Within HSE06+D3, Cu1 Li1 Mg1 S4 Sn1 (#82) is found to have a unit-cell volume (16 atoms) of 326.1 Å³.
Hg2 Mg1 S3 (#9) was studied in MACE-MPA-0 (machine-learned potential), where its volume of the conventional unit cell equals 617.8 Å³ and its number of formula units Z equals 4.
In1 Mg2 Y3 (#164) was studied in hybrid DFT (HSE06), where its cell volume equals 162.0 Å³ and its number of atoms in the cell equals 6.
Br1 Cl1 Cs2 (#99) was studied in DFT-PBE, where its cell volume equals 475.0 Å³ and its number of atoms in the cell equals 12.
ZnAu2Al (P4/mmm) was studied in AM05, where its unit cell volume (Z = 1) equals 62.53 Å³ and its volume per atom equals 15.63 Å³.
Within MACE-MPA-0 (machine-learned potential), Fe2 Hf1 O6 Sr1 (#146) is found to have a unit-cell volume (hexagonal axes, Z = 3) of 368.7 Å³.
Within DFT (r2SCAN), Al1 Bi1 O4 (#65) is found to have a conventional cell volume (12 atoms) of 133.9 Å³.
Within DFT (r2SCAN), Ag6 F12 Sn1 (#148) is found to have a cell volume V (hexagonal axes, Z = 3) of 862.4 Å³.
Within DFT (r2SCAN), Ga1 Nb1 W1 (#107) is found to have a unit-cell volume of 97.79 Å³ and a number of atoms in the cell of 6.
Within PBE+D3(BJ), B1 Ga1 P2 (#115) is found to have a cell volume V of 61.75 Å³ and a number of formula units Z of 1.
Al12 Cd1 O24 Sn5 (#1) was studied in r2SCANh, where its conventional cell volume equals 613.6 Å³ and its number of atoms in the cell equals 42.
Within revPBE, δ-WN is found to have a unit cell volume of 20.88 Å³ and a number of formula units Z of 1.